First-principles data

Crystal  Space group  Theory  Total magnetic moment per atom [μ_B/atom]
Th3C2N  P-3m1  PBEsol  0.00
ZrLa3Sb2As3  P6_3/mcm, #193  r²SCAN  0.00
Na2BeCl4  Pnma  r²SCAN0  0.00
TiCCl4F4  P-1, #2  r²SCAN  0.00
Mn3GeS4  Pm-3m  r²SCAN+rVV10  0.00
La2MgGe2  P4/mbm  r²SCAN  0.00
BaCoS2  Cmcm  HSE06  0.00
LaI2  I4/mmm  r²SCAN  0.00